Formula	Space group	Theory	Result
Y6Pd5Cu	Cmmm	DFT-r2SCAN	volume of the unit cell 511.9 Å³; number of atoms in the cell 24
HfSiC2	P6_3mc	SevenNet-l3i5 (machine-learned potential)	unit cell volume (Z = 2) 109.0 Å³
Pd2Cd	P-1	DFT-r2SCAN	volume of the conventional unit cell (Z = 2) 97.45 Å³; volume per atom 16.24 Å³
Nb7Ni6	R-3m	PET-OMat-S (machine-learned potential)	cell volume V (hexagonal axes, 39 atoms) 570.8 Å³; volume per atom 14.64 Å³
Mo4SSe3Te4	Pm	r²SCAN+rVV10	cell volume 273.8 Å³; number of formula units Z 1
La2Ni2Ag	Cmmm	DFT-r2SCAN	conventional cell volume 219.3 Å³; number of atoms in the cell 10
bcc Na	-	vdW-DF2	conventional cell volume (2 atoms) 70.93 Å³
Sc6SeS5	C2/m	DFT-r2SCAN	unit cell volume 435.1 Å³; number of atoms in the cell 24; volume per atom 18.13 Å³
YCu2	Imma	DFT-PBEsol	volume of the unit cell 205.5 Å³; number of formula units Z 4
NbN	I4_1md	SevenNet-l3i5 (machine-learned potential)	unit-cell volume 88.60 Å³; number of atoms in the cell 8
CuNb2Sb3	P-4m2	DFT-r2SCAN	unit cell volume 119.0 Å³; number of formula units Z 1; volume per atom 19.83 Å³
TaNbB2	Amm2	PET-MAD-S 1.6 (machine-learned potential)	conventional cell volume 90.78 Å³; number of formula units Z 2
ZnSe	P4_2/mnm	DFT-r2SCAN	volume of the conventional unit cell 191.2 Å³; number of formula units Z 4; volume per atom 23.90 Å³
Cs4Nb3Si4O17	C2/m	DFT-r2SCAN	cell volume (Z = 2) 872.5 Å³; volume per atom 15.58 Å³
Zn2GaB3S8	P-4	DFT-r2SCAN	unit-cell volume (14 atoms) 236.5 Å³
Zn2S3	Pmn2_1	r²SCAN+rVV10	conventional cell volume 1610 Å³; number of formula units Z 16
K3TaNb2O9	Cmmm	SevenNet-0 (machine-learned potential)	volume of the conventional unit cell 398.2 Å³; number of atoms in the cell 30
Cs2CaMgF6	R-3m	r²SCAN0	volume of the unit cell (hexagonal axes, Z = 9) 1543 Å³
CoCu3	I4/mmm	DFT-PBEsol	unit cell volume 88.98 Å³; number of formula units Z 2
chalcopyrite ZnGeAs2	I-42d	PET-OMat-S (machine-learned potential)	volume of the conventional unit cell (Z = 4) 376.8 Å³
AgInTeSe	I2_12_12_1	DFT-HSE06	volume of the conventional unit cell (Z = 4) 498.3 Å³
ordered CdTe0.5Se0.5	P3m1	DFT-PBEsol	cell volume V 124.7 Å³; number of atoms in the cell 4
MoRu3Al2	P4/mmm	DFT-r2SCAN	unit cell volume (6 atoms) 82.50 Å³
Gd2Mo2O7	I4_1/a	r²SCAN+U	volume of the conventional unit cell (Z = 4) 559.2 Å³